DFT results

At the r2SCAN+rVV10 level, C20H22AuF6N2O6Sb (space group P-1) shows an energy above the convex hull of 284 meV atom⁻¹, an E_coh of 4.70 eV per atom, a theoretical density of 2.28 g/cm³ and a formation energy with SOC of -0.491 eV per atom.